Calculated properties

2H-CuScO2, 2.5 GPa; GGA-PBEsol; softest optical mode frequency at q = 0 (negative if unstable) 48.19 cm⁻¹; directionally averaged lattice thermal conductivity κ_L at 300 K 15.28 W/(m·K); κ_ph(300 K) perpendicular to the c axis 14.01 W/(m·K); lattice thermal conductivity in the c direction at 300 K 17.82 W/(m·K); mean κ_lat of the monoisotopic crystal at T = 300 K 15.47 W/(m·K)
Sc2GaAl2N5 (R-3m); r²SCAN; softest optical mode frequency at q = 0 (negative if unstable) 109.6 cm⁻¹
ordered CoAlSn0.5Si0.5 (Imma); r²SCAN; softest optical mode frequency at q = 0 (negative if unstable) 107.4 cm⁻¹
La2FeZnO6 (R-3), at 5 GPa; GGA-PBEsol; softest optical mode frequency at q = 0 (negative if unstable) 63.47 cm⁻¹
MoNbSi4 (C2/m), 3 GPa; HSE; softest optical mode frequency at q = 0 (negative if unstable) 206.3 cm⁻¹
AcCsSe2 (P6_3/mmc); LDA; softest optical mode frequency at q = 0 (negative if unstable) 27.97 cm⁻¹; mean electronic dielectric constant ε_∞ 5.260; zero-frequency electronic refractive index (directional average) 2.293; birefringence n_∥ − n_⊥ relative to the optic axis -0.174
Mg3SSeTe (Imm2); GGA-PBEsol; softest optical mode frequency at q = 0 (negative if unstable) 54.20 cm⁻¹; mean electronic dielectric constant ε_∞ 4.963; zero-frequency electronic refractive index (directional average) 2.228
Zr2As (I4/mmm); SOGGA11; softest optical mode frequency at q = 0 (negative if unstable) 88.99 cm⁻¹
KNa2Au3P2 (R-3m), +4.5% shear strain between [1-100] and [0001]; GGA-PBEsol; softest optical mode frequency at q = 0 (negative if unstable) 34.94 cm⁻¹
NaAgS (F-43m); PET-OMAD-S (machine-learned potential); softest optical mode frequency at q = 0 (negative if unstable) 100.2 cm⁻¹
HfZrTi2Si4 (Pm); PET-OMat-S (machine-learned potential); softest optical mode frequency at q = 0 (negative if unstable) 133.9 cm⁻¹
ZrTi2W (P4/mmm); GGA-PBEsol; softest optical mode frequency at q = 0 (negative if unstable) 89.59 cm⁻¹
Ni2Ga2Al (P-3m1), +1% biaxial strain in the (0001) plane, other dimensions held; r²SCAN; softest optical mode frequency at q = 0 (negative if unstable) 145.0 cm⁻¹
Cr8Al3B (P422); MACE-MPA-0 (machine-learned potential); softest optical mode frequency at q = 0 (negative if unstable) 77.53 cm⁻¹
NaAlAsH (P63mc), +2% uniaxial strain along [11-20]; r²SCAN; softest optical mode frequency at q = 0 (negative if unstable) 58.51 cm⁻¹; mean electronic dielectric constant ε_∞ 5.781; zero-frequency electronic refractive index (directional average) 2.404
Hg4BeSeTe4 (R3m); r²SCAN; softest optical mode frequency at q = 0 (negative if unstable) 15.06 cm⁻¹
Al2Sr3As4 (C2/c), 0.5 GPa; r²SCAN; softest optical mode frequency at q = 0 (negative if unstable) 57.56 cm⁻¹; mean electronic dielectric constant ε_∞ 7.997; zero-frequency electronic refractive index (directional average) 2.828
ZrSn2S2Se4 (C2/m); rVV10; softest optical mode frequency at q = 0 (negative if unstable) 23.30 cm⁻¹
sulfur mononitride (NS) (P2_1/c), 3 GPa; PET-OMat-S+D3(BJ) (machine-learned potential) (remark: doubtful: a label or description may not fit the structure that was computed); softest optical mode frequency at q = 0 (negative if unstable) 114.5 cm⁻¹
TlK2RbCl4 (P2/m); SevenNet-l3i5 (machine-learned potential); softest optical mode frequency at q = 0 (negative if unstable) 27.95 cm⁻¹
Sn2Bi2Te5 (P-3m1); rVV10; softest optical mode frequency at q = 0 (negative if unstable) 24.18 cm⁻¹
Cs2KMoBrF5 (I4mm), -1.5% biaxial strain in the (001) plane; r²SCAN; softest optical mode frequency at q = 0 (negative if unstable) 49.30 cm⁻¹
Ga2Br4ICl (Cm); r2SCAN+D3(BJ); softest optical mode frequency at q = 0 (negative if unstable) 62.74 cm⁻¹
NbAu3Se3Te (R3m); GGA-PBEsol; softest optical mode frequency at q = 0 (negative if unstable) 35.52 cm⁻¹